First-principles data

formula  symmetry  functional  result
In₃CuP₂S₂  P-4m2  PET-OMat-S (machine-learned potential)  cell volume 192.1 Å³; number of formula units Z 1; volume per atom 24.01 Å³
Ti₃TaC₂Ge₂  Pmm2  PET-OMAD-S (machine-learned potential)  volume of the conventional unit cell (Z = 1) 111.5 Å³; volume per atom 13.94 Å³
BiSc₃As  Pnma  r2SCAN  volume of the unit cell (20 atoms) 462.2 Å³
Cd₃Mg₂S₃Te₂  R3m  r2SCAN  volume of the unit cell (hexagonal axes) 846.2 Å³; number of formula units Z 3; volume per atom 28.21 Å³
Pt₂LiS₃  R-3m  PBEsol  unit cell volume (hexagonal axes) 669.2 Å³; number of formula units Z 6
Ti₂CaBaO₆  R3  LDA+U  unit cell volume (hexagonal axes) 385.4 Å³; number of formula units Z 3
ordered Sn₀.₂₅Si₀.₂₅Ge₀.₅  Cm  RPBE  conventional cell volume 213.3 Å³; number of atoms in the cell 8
Ge₃Si₃N₈  Pm  PET-MAD-S 1.6+D3(BJ) (machine-learned potential)  volume of the conventional unit cell 157.2 Å³; number of formula units Z 1